Simulation summary

According to r2SCAN+rVV10, LiCO2Br (Pmmn) has a principal EFG component V_zz at the Li site of -0.087 ×10²¹ V/m², a (V_xx − V_yy)/V_zz at the Li site of 0.66, a Li quadrupolar coupling magnitude of 0.085 MHz, a maximum lithium nuclear quadrupole resonance (NQR) frequency of 0.045 MHz, a principal EFG component V_zz at the C site of -3.67 ×10²¹ V/m² and a (V_xx − V_yy)/V_zz at the C site of 0.11.

At the DFT-r2SCAN level, Ta2Pd8Al (Immm) shows a principal EFG component V_zz at the Ta site of -13.5 ×10²¹ V/m², a (V_xx − V_yy)/V_zz at the Ta site of 0.61, a Ta quadrupolar coupling magnitude of 1034 MHz, a maximum tantalum nuclear quadrupole resonance (NQR) frequency of 213 MHz, a principal EFG component V_zz at the Al site of 1.78 ×10²¹ V/m² and a (V_xx − V_yy)/V_zz at the Al site of 0.88.

According to DFT-r2SCAN, CaIn(BO3)2 (R-3) has a principal EFG component V_zz at the Ca site of -2.20 ×10²¹ V/m², a (V_xx − V_yy)/V_zz at the Ca site of 0.00, a Ca quadrupolar coupling magnitude of 2.17 MHz, a maximum calcium nuclear quadrupole resonance (NQR) frequency of 0.466 MHz, a principal EFG component V_zz at the In site of -1.65 ×10²¹ V/m² and a (V_xx − V_yy)/V_zz at the In site of 0.00.

According to DFT-r2SCAN, Mg5PdPt6 (Immm) has a principal EFG component V_zz at the Pd site of -3.29 ×10²¹ V/m², a (V_xx − V_yy)/V_zz at the Pd site of 0.35, a Pd quadrupolar coupling magnitude of 52.5 MHz and a maximum palladium nuclear quadrupole resonance (NQR) frequency of 15.4 MHz.

According to r2SCAN+U+rVV10, K3Mn2I2Cl5 (I4/mmm) has a principal EFG component V_zz at the Mn site of -0.37 ×10²¹ V/m², a (V_xx − V_yy)/V_zz at the Mn site of 0.00, a Mn quadrupolar coupling magnitude of 2.92 MHz, a maximum manganese nuclear quadrupole resonance (NQR) frequency of 0.877 MHz, a principal EFG component V_zz at the I site of 17.1 ×10²¹ V/m² and a (V_xx − V_yy)/V_zz at the I site of 0.00.

At the r2SCAN+rVV10 level, α-Cs2CdI4 shows a principal EFG component V_zz at the Cd site of -1.72 ×10²¹ V/m² and a (V_xx − V_yy)/V_zz at the Cd site of 0.81.

According to DFT-r2SCAN, CaMnPd6 (P4/mmm) has a principal EFG component V_zz at the Ca site of 0.02 ×10²¹ V/m², a principal EFG component V_zz at the Mn site of -0.43 ×10²¹ V/m², a (V_xx − V_yy)/V_zz at the Mn site of 0.00, a Mn quadrupolar coupling magnitude of 3.44 MHz and a maximum manganese nuclear quadrupole resonance (NQR) frequency of 1.03 MHz.

At the DFT-r2SCAN level, Mg14TiCu (Amm2) shows a principal EFG component V_zz at the Ti site of -1.09 ×10²¹ V/m², a (V_xx − V_yy)/V_zz at the Ti site of 0.12, a Ti quadrupolar coupling magnitude of 6.51 MHz, a maximum titanium nuclear quadrupole resonance (NQR) frequency of 1.39 MHz, a principal EFG component V_zz at the Cu site of -2.71 ×10²¹ V/m² and a (V_xx − V_yy)/V_zz at the Cu site of 0.28.

According to r2SCAN+U+rVV10, Tl2MnGeBr6 (R-3) has a principal EFG component V_zz at the Tl site of 7.48 ×10²¹ V/m², a (V_xx − V_yy)/V_zz at the Tl site of 0.00, a principal EFG component V_zz at the Mn site of 0.46 ×10²¹ V/m², a (V_xx − V_yy)/V_zz at the Mn site of 0.01, a Mn quadrupolar coupling magnitude of 3.71 MHz and a maximum manganese nuclear quadrupole resonance (NQR) frequency of 1.11 MHz.

At the DFT-r2SCAN level, CaPdPtGa5 (Imm2) shows a principal EFG component V_zz at the Ca site of 3.08 ×10²¹ V/m², a (V_xx − V_yy)/V_zz at the Ca site of 0.19, a Ca quadrupolar coupling magnitude of 3.04 MHz, a maximum calcium nuclear quadrupole resonance (NQR) frequency of 0.648 MHz, a principal EFG component V_zz at the Pd site of -2.29 ×10²¹ V/m² and a (V_xx − V_yy)/V_zz at the Pd site of 0.96.

At the DFT-r2SCAN level, Ti2CrIr2AgAl2 (P-4m2) shows a principal EFG component V_zz at the Ti site of -0.50 ×10²¹ V/m², a (V_xx − V_yy)/V_zz at the Ti site of 0.36, a Ti quadrupolar coupling magnitude of 2.96 MHz, a maximum titanium nuclear quadrupole resonance (NQR) frequency of 0.626 MHz, a principal EFG component V_zz at the Cr site of 0.41 ×10²¹ V/m² and a (V_xx − V_yy)/V_zz at the Cr site of 0.00.

At the DFT-r2SCAN level, Nb6MoCr (I4/mmm) shows a principal EFG component V_zz at the Mo site of -3.21 ×10²¹ V/m², a (V_xx − V_yy)/V_zz at the Mo site of 0.00, a Mo quadrupolar coupling magnitude of 1.71 MHz, a maximum molybdenum nuclear quadrupole resonance (NQR) frequency of 0.513 MHz, a principal EFG component V_zz at the Cr site of 0.41 ×10²¹ V/m² and a (V_xx − V_yy)/V_zz at the Cr site of 0.00.

At the r2SCAN+rVV10 level, Ba2PtBi5 (I4mm) shows a principal EFG component V_zz at the Ba site of 3.97 ×10²¹ V/m², a (V_xx − V_yy)/V_zz at the Ba site of 0.39, a Ba quadrupolar coupling magnitude of 22.7 MHz and a maximum barium nuclear quadrupole resonance (NQR) frequency of 11.6 MHz.

According to DFT-r2SCAN, Pd8Se2S (C2/m) has a principal EFG component V_zz at the Se site of 4.10 ×10²¹ V/m², a (V_xx − V_yy)/V_zz at the Se site of 0.95, a principal EFG component V_zz at the S site of -2.79 ×10²¹ V/m², a (V_xx − V_yy)/V_zz at the S site of 0.29, a S quadrupolar coupling magnitude of 4.69 MHz and a maximum sulfur nuclear quadrupole resonance (NQR) frequency of 2.38 MHz.

At the r2SCAN+rVV10 level, GaCrTe3 (Pnma) shows a principal EFG component V_zz at the Ga site of -1.92 ×10²¹ V/m², a (V_xx − V_yy)/V_zz at the Ga site of 0.52, a Ga quadrupolar coupling magnitude of 7.93 MHz, a maximum gallium nuclear quadrupole resonance (NQR) frequency of 4.14 MHz, a principal EFG component V_zz at the Cr site of 0.95 ×10²¹ V/m² and a (V_xx − V_yy)/V_zz at the Cr site of 0.65.

At the DFT-r2SCAN level, Ti3CrRh2 (Cmmm) shows a principal EFG component V_zz at the Cr site of -4.28 ×10²¹ V/m², a (V_xx − V_yy)/V_zz at the Cr site of 0.05, a Cr quadrupolar coupling magnitude of 15.5 MHz, a maximum chromium nuclear quadrupole resonance (NQR) frequency of 7.77 MHz, a principal EFG component V_zz at the Rh site of 4.38 ×10²¹ V/m² and a (V_xx − V_yy)/V_zz at the Rh site of 0.07.